DFT results

Ag2AuBiCa4 (R-3m) / DFT-PBEsol / cell volume V (hexagonal axes): 600.5 Å³ / number of formula units Z: 3
Au3Cu (P63/mmc) / DFT-r2SCAN / cell volume V: 129.2 Å³ / number of atoms in the cell: 8
beta-mercuric sulfide / DFT-PBE / cell volume V: 216.5 Å³ / number of atoms in the cell: 8
AsCaClZn (R-3m) / r2SCAN+D3(BJ) / unit cell volume (hexagonal axes): 550.0 Å³ / number of atoms in the cell: 24 / volume per atom: 22.92 Å³
Na3Ag2 (P4/mmm) / DFT-PBE / cell volume: 250.7 Å³ / number of formula units Z: 2
rhenium(III) chloride (R-3m) / BEEF-vdW / volume of the conventional unit cell (hexagonal axes): 2010 Å³ / number of formula units Z: 18
Co2CuSn2 (Pmma) / MACE-MPA-0 (machine-learned potential) / cell volume V: 153.7 Å³ / number of formula units Z: 2
Ca2Li2O10Ta3 (I4/mmm) / DFT-r2SCAN / unit cell volume (Z = 2): 408.0 Å³ / volume per atom: 12.00 Å³